ZrO(TeO3) (space group P21/c) by r2SCAN+D4 => cell volume (24 atoms) 309.4 Å³
Co2WSi2 (space group Fmmm) by DFT (r2SCAN) => volume of the unit cell (Z = 4) 242.3 Å³
Cu4 S1 Sn2 Te5 (space group P1, triclinic) by DFT-PBEsol => unit-cell volume 316.3 Å³, number of formula units Z 1
Al1 B1 In1 N3 (space group P3m1, trigonal) by PET-MAD-S 1.6 (machine-learned potential) => unit cell volume (12 atoms) 126.9 Å³
Ru4CoSiP2 (space group Pbam) by DFT-PBE => unit cell volume (16 atoms) 209.1 Å³
Ga3 Pt1 Ru2 (space group P4/mmm, tetragonal) by DFT-PBEsol => unit cell volume 82.77 Å³, number of atoms in the cell 6
Al1 As1 La1 P1 (space group Cm, monoclinic) by DFT (r2SCAN) => unit cell volume 418.4 Å³, number of atoms in the cell 16
Ag2 Bi3 Cu1 (space group P3m1, trigonal) by DFT-PBEsol => cell volume V 139.6 Å³, number of atoms in the cell 6
Co1 Ge2 Hf1 Nb1 (space group C2/m, monoclinic) by DFT (r2SCAN) => unit cell volume 312.2 Å³, number of formula units Z 4
H2 O6 P2 Zr1 (space group P-3m1, trigonal) by PBE+D3(BJ) => unit cell volume 139.5 Å³, number of atoms in the cell 11
Mg2Rh5Ge (space group Pbam) by DFT (r2SCAN) => unit-cell volume (16 atoms) 225.8 Å³
Au1 S2 Sc1 (space group R-3m, rhombohedral) by DFT-PBEsol => unit cell volume (hexagonal axes) 264.0 Å³, number of formula units Z 3, volume per atom 22.00 Å³
Zn8Ti7RuN16 (space group P1) by r2SCANh => unit cell volume (Z = 1) 382.4 Å³
L12 NiPt3 (space group Pm-3m) by DFT-PBEsol => cell volume 55.94 Å³, number of atoms in the cell 4
stillwellite-type calcium borophosphate by DFT-PBEsol => cell volume 255.2 Å³, number of formula units Z 3
rock-salt NbC (space group Fm-3m) by DFT (LDA) => conventional cell volume 86.00 Å³, number of atoms in the cell 8
body-centered cubic niobium by DFT-PBE => unit cell volume 36.37 Å³, number of atoms in the cell 2
Cd1 Hg1 Mg1 Te3 (space group Imm2, orthorhombic) by DFT (r2SCAN) => cell volume (Z = 2) 418.0 Å³
Pb1 S5 Sn4 (space group R-3m, rhombohedral) by SCAN+rVV10 => unit cell volume (hexagonal axes, Z = 3) 739.3 Å³
Sn<sub>2</sub>Se<sub>3</sub> (tin sesquiselenide) (space group Pnma, orthorhombic) by r2SCAN+rVV10 => unit cell volume 539.2 Å³, number of formula units Z 4
Ge3 K1 Ni5 (space group P4/mmm, tetragonal) by DFT (r2SCAN) => cell volume V (Z = 1) 142.3 Å³, volume per atom 15.81 Å³
Ga2 Se1 Te1 (space group P-3m1, trigonal) by optB88-vdW => conventional cell volume 227.2 Å³, number of formula units Z 2, volume per atom 28.40 Å³
Cu1 In2 Pd3 (space group P4/mmm, tetragonal) by r2SCAN+SOC => volume of the conventional unit cell (6 atoms) 95.97 Å³
Hf3Ta4TiSi4 (space group Amm2) by MACE-MPA-0 (machine-learned potential) => unit cell volume 407.5 Å³, number of atoms in the cell 24, volume per atom 16.98 Å³